Calculated properties

1. Al2TeSe (space group R3m, #160), two-dimensional crystal, 4 layers: PBE+D3(BJ) energy of cleavage 0.29 J m⁻²
2. WSSe (space group P-3m1, #164), two-dimensional crystal, 1 layer: DFT (LDA) energy of cleavage 0.21 J m⁻²